Simulation summary

FePtSe4 (C2/m); HSE06; theoretical band gap 0.0 eV
tungsten rhenium oxide WReO₆ (Amm2); LDA; theoretical band gap 0.0 eV
lead zinc telluride Pb₁₅ZnTe₁₆ (Im3̄m); HSE06; theoretical band gap 0.8 eV
barium lutetium fluoride BaLuF₅ (P4/mmm); HLE16; theoretical band gap 8.1 eV
NiTa2O6 (P42/mnm), on the r2SCAN+U structure; G0W0 from HSE06; theoretical band gap 4.8 eV
sodium magnesium uranium nitride Na₄MgU₃N₈ (R3̄m); HSE06; theoretical band gap 2.7 eV
tristrontium dinitride (Ia3̄); r2SCANh; theoretical band gap 1.2 eV
LaFCl2 (P63/mmc); HSE06+D3 (remark: doubtful: two programs disagree under rev-vdW-DF2); theoretical band gap 6.0 eV
Ag4I3Br (I-42m); HSE06; theoretical band gap 2.4 eV
BiCu2O4 (Fddd); HSE06; theoretical band gap 0.0 eV
La-Fe-Ir-Sn compound LaFeIrSn₂ (I4̄m2); vdW-DF-cx (remark: not the ground state); theoretical band gap 0.0 eV
C₁₇H₂₀O₃ (P1̄); HSE06; theoretical band gap 4.2 eV
ikunolite (Bi₄S₃); HSE06; theoretical band gap 0.0 eV
rubidium gold iodide Rb₃AuI₂ (I4/mmm); HSE06; theoretical band gap 3.5 eV
BrCdTeTl (P3m1); r2SCAN+rVV10; theoretical band gap 1.9 eV
Cr₂Mn₃NiO₂₄P₆ (P1); HSE06; theoretical band gap 2.0 eV